Computed values

YMg2ZrAu4 (space group P4/mmm)
functional: DFT-r2SCAN
remark: metallic, and in good metals electrons carry most of the heat
κel at 300 K from the Wiedemann–Franz relation: 29 W m-1 K-1
ratio of bulk to shear moduli (K/G): 3.72
longitudinal sound velocity vL: 3.67 km s⁻¹
transverse sound velocity: 1.63 km s⁻¹
average sound speed v_avg: 1.84 km s⁻¹
Debye temperature: 203 K
theoretical minimum κL: 0.53 W m-1 K-1

Ru5GeSi4 (space group P4/mmm)
functional: DFT-r2SCAN
remark: metallic, and in good metals electrons carry most of the heat
κel at 300 K from the Wiedemann–Franz relation: 140 W m-1 K-1
ratio of bulk to shear moduli (K/G): 2.46
longitudinal sound velocity vL: 6.78 km s⁻¹
transverse sound velocity: 3.48 km s⁻¹
average sound speed v_avg: 3.90 km s⁻¹
Debye temperature: 499 K
theoretical minimum κL: 1.4 W m-1 K-1

Sc2IrAg (space group Fm-3m)
functional: DFT-r2SCAN
remark: metallic, and in good metals electrons carry most of the heat
κel at 300 K from the Wiedemann–Franz relation: 61 W m-1 K-1
ratio of bulk to shear moduli (K/G): 3.29
longitudinal sound velocity vL: 4.54 km s⁻¹
transverse sound velocity: 2.11 km s⁻¹
average sound speed v_avg: 2.37 km s⁻¹
Debye temperature: 270 K
theoretical minimum κL: 0.71 W m-1 K-1

Ta5Ge3 (space group I4/mcm)
functional: DFT-r2SCAN
remark: metallic, and in good metals electrons carry most of the heat
κel at 300 K from the Wiedemann–Franz relation: 22 W m-1 K-1
ratio of bulk to shear moduli (K/G): 1.81
longitudinal sound velocity vL: 5.14 km s⁻¹
transverse sound velocity: 2.90 km s⁻¹
average sound speed v_avg: 3.22 km s⁻¹
Debye temperature: 377 K
theoretical minimum κL: 0.94 W m-1 K-1

Nb2MoRu (space group Fm-3m)
functional: DFT-r2SCAN
remark: metallic, and in good metals electrons carry most of the heat
κel at 300 K from the Wiedemann–Franz relation: 64 W m-1 K-1
ratio of bulk to shear moduli (K/G): 2.23
longitudinal sound velocity vL: 6.26 km s⁻¹
transverse sound velocity: 3.32 km s⁻¹
average sound speed v_avg: 3.71 km s⁻¹
Debye temperature: 436 K
theoretical minimum κL: 1.1 W m-1 K-1

V3WAl2C2 (space group P3m1)
functional: DFT-r2SCAN
remark: metallic, and in good metals electrons carry most of the heat
κel at 300 K from the Wiedemann–Franz relation: 36 W m-1 K-1
ratio of bulk to shear moduli (K/G): 1.42
longitudinal sound velocity vL: 7.34 km s⁻¹
transverse sound velocity: 4.42 km s⁻¹
average sound speed v_avg: 4.89 km s⁻¹
Debye temperature: 633 K
theoretical minimum κL: 1.7 W m-1 K-1

NiRhAs (space group P4/nmm)
functional: DFT-r2SCAN
remark: metallic, and in good metals electrons carry most of the heat
κel at 300 K from the Wiedemann–Franz relation: 54 W m-1 K-1
ratio of bulk to shear moduli (K/G): 2.91
longitudinal sound velocity vL: 5.50 km s⁻¹
transverse sound velocity: 2.67 km s⁻¹
average sound speed v_avg: 3.00 km s⁻¹
Debye temperature: 379 K
theoretical minimum κL: 1.1 W m-1 K-1

Sc5ZrN6 (space group C2/m)
functional: DFT-r2SCAN
remark: metallic, and in good metals electrons carry most of the heat
κel at 300 K from the Wiedemann–Franz relation: 64 W m-1 K-1
ratio of bulk to shear moduli (K/G): 1.28
longitudinal sound velocity vL: 9.69 km s⁻¹
transverse sound velocity: 5.99 km s⁻¹
average sound speed v_avg: 6.60 km s⁻¹
Debye temperature: 872 K
theoretical minimum κL: 2.4 W m-1 K-1